| crystal | space group | theory | remark | result |
|---|---|---|---|---|
| VNiCoSi3 | I212121, no. 24 | AM05 | - | unit cell volume 308.2 Å³; number of formula units Z 4 |
| GaCo4Fe | P3m1, no. 156 | r2SCAN | - | unit cell volume 68.70 Å³; number of atoms in the cell 6 |
| Bi2Al2Pb3BaO12 | I4mm, no. 107 | PBE | - | unit cell volume (Z = 2) 569.7 Å³ |
| Al3AsSb2 | Imm2, no. 44 | PBE+D3(BJ) | - | unit cell volume (12 atoms) 321.3 Å³ |
| alpha-AlNaO2 | - | r2SCAN | - | unit cell volume (hexagonal axes, Z = 3) 112.6 Å³ |
| FeCuLuBaO5 | P4mm, no. 99 | PBEsol | not the ground state | unit cell volume 109.9 Å³; number of atoms in the cell 9 |
| pure-silica zeolite RHO (SiO2) | - | BEEF-vdW | - | unit cell volume 3374 Å³; number of formula units Z 48; volume per atom 23.43 Å³ |
| beta-GaN | - | LDA | - | unit cell volume (8 atoms) 88.53 Å³; volume per atom 11.07 Å³ |